First-principles data

Within r²SCAN+rVV10, PbGeTe2 (No. 6) is found to have a net moment per formula unit of 0.00 μB.
Within r²SCAN+rVV10, Cs2HgGe2 (C2/m) is found to have a net moment per formula unit of 0.00 μB.
GeSiAs (No. 166) was studied in r²SCAN+D4, where its net moment per formula unit equals 0.00 μB.
Within vdW-DF-cx, YbB6 (No. 221) is found to have a net moment per formula unit of 0.00 μB.
Within r²SCAN+rVV10, ZnP2O6 (Cc) is found to have a net moment per formula unit of 0.00 μB.
YRh2B2 (No. 70) was studied in r2SCAN, where its net moment per formula unit equals 0.00 μB.
Pd2AgSe (No. 63) was studied in r2SCAN, where its net moment per formula unit equals 0.00 μB.
LaMgZn2 (No. 225) was studied in PBE, where its net moment per formula unit equals 0.00 μB.
Y2Co2In (No. 65) was studied in r2SCAN, where its net moment per formula unit equals 0.00 μB.
Within r2SCAN, Tl2Ni2US4 (No. 12) is found to have a net moment per formula unit of 0.00 μB.
ThAm2O6 (P-3m1) was studied in r2SCAN, where its net moment per formula unit equals 10.00 μB.
Pr2NI (No. 194) was studied in r2SCAN (remark: 4f moments left out), where its net moment per formula unit equals 0.00 μB.
Within r²SCAN+rVV10, Rb2K2O(O2) (Cmmm) is found to have a net moment per formula unit of 0.00 μB.
Within r²SCAN+rVV10, Cu2WTe4 (I-42m) is found to have a net moment per formula unit of 0.00 μB.
Within WC, MnFe4 (No. 139) (remark: doubtful; another spin order may be lower) is found to have a net moment per formula unit of 6.89 μB.
HfPd7 (No. 225) was studied in r2SCAN, where its net moment per formula unit equals 0.00 μB.
Within r2SCAN, MgV2S4 (No. 58) is found to have a net moment per formula unit of 0.00 μB.
CsKIrF6 (No. 149) was studied in r2SCAN, where its net moment per formula unit equals 1.00 μB.
CoRh18Zn10B8 (No. 127) was studied in r2SCAN, where its net moment per formula unit equals 0.00 μB.
Within r²SCAN+rVV10, BaDyCuTe3 (Cmcm) (remark: 4f moments left out) is found to have a net moment per formula unit of 0.00 μB.
Na2FeTeO6 (No. 15) was studied in r2SCAN, where its net moment per formula unit equals 0.00 μB.
Within r2SCAN, RbTcF8 (No. 107) is found to have a net moment per formula unit of 0.00 μB.
Within r²SCAN+rVV10, BaAuC4 (P6/mmm) is found to have a net moment per formula unit of 0.00 μB.
Within PBE, NiMn2O5 (P-1) is found to have a net moment per formula unit of 0.99 μB.